Calculated properties

yttrium zinc iron oxide Y₂ZnFeO₆ (P2₁/c, #14), element: Fe by r2SCAN, calibrated -> ⁵⁷Fe Mössbauer isomer shift δ 0.09 mm/s